DFT results

r2SCAN+rVV10 predicts that monolayer PtTe2 on Rh(111) has an ideal work of separation (unrelaxed) of 2.040 J/m², a monolayer–substrate separation of 2.34 angstrom, a contact work function of 5.276 eV and an E$_{vac}$(with sheet) − E$_{vac}$(without sheet) of -0.501 eV.